Calculated properties

Q: What does DFT-r2SCAN give for Sr2CuO2F2 (space group No. 139)?
A: The E(VB) − E(VB−1) in the spin channel of the valence-band maximum is 1.24 eV.